First-principles data

- Al2S3 (I41/amd), holes: HSE06 + spin-orbit coupling Seebeck coefficient S at T = 900 K and doping concentration 1e+18 cm⁻³ 698 μV/K, Seebeck coefficient S at T = 900 K and doping concentration 1e+19 cm⁻³ 499 μV/K, Seebeck coefficient S at T = 900 K and doping concentration 1e+20 cm⁻³ 299 μV/K, Seebeck coefficient S at T = 900 K and doping concentration 1e+21 cm⁻³ 89 μV/K
- MgHgS2 (Cm, monoclinic), electrons: HSE06 + spin-orbit coupling Seebeck coefficient S at T = 900 K and doping concentration 1e+18 cm⁻³ -442 μV/K, Seebeck coefficient S at T = 900 K and doping concentration 1e+19 cm⁻³ -249 μV/K, Seebeck coefficient S at T = 900 K and doping concentration 1e+20 cm⁻³ -95 μV/K
- BiAsSe3 (P21/m, monoclinic), electrons: r2SCAN + spin-orbit coupling (remark: The undoped crystal's own electrons and holes change the coefficient by 10 μV/K or more up to 10¹⁹ per cm³ at 600 K and up to 10²⁰ at 900 K, and the second set's often at heavier doping and lower temperature too. Those values hang on the gap, and on giving electrons and holes the same relaxation time. r2SCAN usually makes a gap too narrow. HSE06 gives these bands a gap of 0.67 eV) Seebeck coefficient S at T = 900 K and doping concentration 1e+19 cm⁻³ -137 μV/K, Seebeck coefficient S at T = 900 K and doping concentration 1e+20 cm⁻³ -248 μV/K, Seebeck coefficient S at T = 900 K and doping concentration 1e+21 cm⁻³ -123 μV/K
- CdTe (P6422), holes: r2SCAN + spin-orbit coupling (remark: The undoped crystal's own electrons and holes change the coefficient by 10 μV/K or more up to 10¹⁹ per cm³ at 900 K, and the second set's often at heavier doping and lower temperature too. Those values hang on the gap, and on giving electrons and holes the same relaxation time. r2SCAN usually makes a gap too narrow. HSE06 gives these bands a gap of 0.81 eV) Seebeck coefficient S at T = 900 K and doping concentration 1e+18 cm⁻³ 142 μV/K, Seebeck coefficient S at T = 900 K and doping concentration 1e+19 cm⁻³ 399 μV/K, Seebeck coefficient S at T = 900 K and doping concentration 1e+20 cm⁻³ 217 μV/K, Seebeck coefficient S at T = 900 K and doping concentration 1e+21 cm⁻³ 71 μV/K
- half-Heusler HoNiSb, holes: r2SCAN + spin-orbit coupling (remark: The undoped crystal's own electrons and holes change the coefficient by 10 μV/K or more up to 10¹⁹ per cm³ at 600 K and up to 10²⁰ at 900 K, and the second set's often at heavier doping and lower temperature too. Those values hang on the gap, and on giving electrons and holes the same relaxation time. In the DFT code and without spin-orbit coupling, HSE06 gives these bands a gap of 0.44 eV) Seebeck coefficient S at T = 900 K and doping concentration 1e+18 cm⁻³ 36 μV/K, Seebeck coefficient S at T = 900 K and doping concentration 1e+19 cm⁻³ 108 μV/K, Seebeck coefficient S at T = 900 K and doping concentration 1e+20 cm⁻³ 227 μV/K, Seebeck coefficient S at T = 900 K and doping concentration 1e+21 cm⁻³ 95 μV/K
- LaAlO3 (I4/mcm), holes: HSE06 + spin-orbit coupling Seebeck coefficient S at T = 900 K and doping concentration 1e+18 cm⁻³ 875 μV/K, Seebeck coefficient S at T = 900 K and doping concentration 1e+19 cm⁻³ 677 μV/K, Seebeck coefficient S at T = 900 K and doping concentration 1e+20 cm⁻³ 479 μV/K, Seebeck coefficient S at T = 900 K and doping concentration 1e+21 cm⁻³ 284 μV/K
- GaNbF6 (R-3, rhombohedral), holes: HSE06 + spin-orbit coupling Seebeck coefficient S at T = 900 K and doping concentration 1e+18 cm⁻³ 789 μV/K, Seebeck coefficient S at T = 900 K and doping concentration 1e+19 cm⁻³ 590 μV/K, Seebeck coefficient S at T = 900 K and doping concentration 1e+20 cm⁻³ 392 μV/K, Seebeck coefficient S at T = 900 K and doping concentration 1e+21 cm⁻³ 195 μV/K
- Y2BeO4 (Pnma, orthorhombic), electrons: r2SCAN + spin-orbit coupling Seebeck coefficient S at T = 900 K and doping concentration 1e+18 cm⁻³ -563 μV/K, Seebeck coefficient S at T = 900 K and doping concentration 1e+19 cm⁻³ -366 μV/K, Seebeck coefficient S at T = 900 K and doping concentration 1e+20 cm⁻³ -181 μV/K
- Ge2As2Te5 (P-3m1, trigonal), electrons: HSE06 + spin-orbit coupling Seebeck coefficient S at T = 900 K and doping concentration 1e+18 cm⁻³ -49 μV/K, Seebeck coefficient S at T = 900 K and doping concentration 1e+19 cm⁻³ -150 μV/K, Seebeck coefficient S at T = 900 K and doping concentration 1e+20 cm⁻³ -253 μV/K, Seebeck coefficient S at T = 900 K and doping concentration 1e+21 cm⁻³ -126 μV/K
- BaSr3Bi4O12 (P1, triclinic), electrons: r2SCAN + spin-orbit coupling (remark: The undoped crystal's own electrons and holes change the coefficient by 10 μV/K or more up to 10¹⁸ per cm³ at 600 K and up to 10¹⁹ at 900 K, and the second set's often at heavier doping and lower temperature too. Those values hang on the gap, and on giving electrons and holes the same relaxation time. r2SCAN usually makes a gap too narrow. HSE06 gives these bands a gap of 0.96 eV) Seebeck coefficient S at T = 900 K and doping concentration 1e+18 cm⁻³ -174 μV/K, Seebeck coefficient S at T = 900 K and doping concentration 1e+19 cm⁻³ -302 μV/K, Seebeck coefficient S at T = 900 K and doping concentration 1e+20 cm⁻³ -209 μV/K, Seebeck coefficient S at T = 900 K and doping concentration 1e+21 cm⁻³ -92 μV/K
- BaGa2Se2S2 (Cccm, orthorhombic), electrons: HSE06 + spin-orbit coupling Seebeck coefficient S at T = 900 K and doping concentration 1e+18 cm⁻³ -547 μV/K, Seebeck coefficient S at T = 900 K and doping concentration 1e+19 cm⁻³ -352 μV/K, Seebeck coefficient S at T = 900 K and doping concentration 1e+20 cm⁻³ -180 μV/K, Seebeck coefficient S at T = 900 K and doping concentration 1e+21 cm⁻³ -74 μV/K
- LaAsS (Pnma), electrons: r2SCAN + spin-orbit coupling (remark: The undoped crystal's own electrons and holes change the coefficient by 10 μV/K or more up to 10¹⁸ per cm³ at 300 K, up to 10¹⁹ at 600 K and up to 10²⁰ at 900 K, and the second set's often at heavier doping and lower temperature too. Those values hang on the gap, and on giving electrons and holes the same relaxation time. r2SCAN usually makes a gap too narrow. HSE06 gives these bands a gap of 0.10 eV) Seebeck coefficient S at T = 900 K and doping concentration 1e+18 cm⁻³ -56 μV/K, Seebeck coefficient S at T = 900 K and doping concentration 1e+19 cm⁻³ -81 μV/K, Seebeck coefficient S at T = 900 K and doping concentration 1e+20 cm⁻³ -117 μV/K